First-principles data

Within SevenNet-0 (machine-learned potential), MoNbTa (I4/mmm) is found to have a volume per atom of 17 Å³ per atom.
Within HSE06, AgBiBr6Li2 (R3) (+3% biaxial strain in the (0001) plane, other dimensions held) is found to have a calculated lowest direct bandgap of 3.997 eV.
Within r2SCAN+U, B2CeO6Rb3 (P-3m1) is found to have a heat of formation of -2.7 eV/atom.
C6H16Cu2F4N2O6P2 (P21/c) was studied in r2SCAN+rVV10, where its avg. Bader charge (F) equals -0.80 e.
AuCu4Mg (F-43m) was studied in r²SCAN, where its σ_abs/V for a small spherical nanoparticle in water at λ = 400–700 nm equals 21 μm²/μm³ and its σ_abs/V for a small spherical nanoparticle in water at λ = 700–1350 nm equals 2.5 μm²/μm³.
Within BEEF-vdW, AlCu4Te5 (I-4) is found to have a D_calc of 5.58 g/cm^3 and a density of states at the Fermi level of 0.63 per eV per atom.
S_{Cl} in Cl2SiTb2 (P-3m1) (in the growth that favours it most) was studied in r2SCAN+rVV10 with HSE06 band edges, where its formation energy with the Fermi level at midgap equals 1.84 eV.
Within r2SCAN+rVV10, I4/mmm WSi2(001) on Cmcm NiB(010) is found to have a work of separation of 2.79 J/m^2, a shortest interfacial contact distance of 2.18 Å and a ΔΦ (WSi2 relative to NiB) of -0.58 eV.
Within r2SCAN+rVV10 with HSE06 band edges, an InGaN2 (010) [wurtzite (10-10)]/SiO2 (110) [I-42d] junction is found to have a VBO (InGaN2 − SiO2) of 2.75 eV and a CBO (InGaN2 − SiO2) of -3.49 eV.
A (101) slab of Cs2GeO2Se (P-1) was studied in r2SCAN+rVV10 (remark: about 1.7 eV less on a face of like energy), where its depth of the conduction band minimum below the vacuum level in semilocal DFT equals 1.77 eV and its E_vac − E_VBM (semilocal DFT) equals 4.90 eV.
Within r²SCAN, AgPd8Y3 (R3m) is found to have an interband contribution to ε2 at 3 eV of 11 and an interband contribution to ε2 at 5 eV of 6.9.
C6H5NO7PbS (P-1) was studied in r2SCAN+rVV10, where its distance to the convex hull equals 331 meV atom⁻¹, its cohesion energy equals 4.83 eV/atom, its D_calc equals 3.24 g/cm^3 and its SOC-corrected formation energy equals -0.581 eV/atom.
Within r²SCAN, AgAuSn6 (R-3) is found to have a DOS at EF of 0.44 per eV per atom.
Within r2SCAN+rVV10, Co (0001) on GaN (10−10) (remark: this method failed its lab check) is found to have a work of separation of 2.28 J/m^2, a work of adhesion Wad (at most 2γ_metal) of 2.28 J/m^2 and a contact angle θ of 96 deg.
Within r2SCAN+U, Co2MgNa3O6 (C2) is found to have a distance to the convex hull of 0.0 meV atom⁻¹ and a D_calc of 4.38 g/cm^3.
Within r2SCAN+U, CdCo2F6 (P-31m) is found to have a separation of the two highest valence bands in the VBM spin channel of 0.00 eV.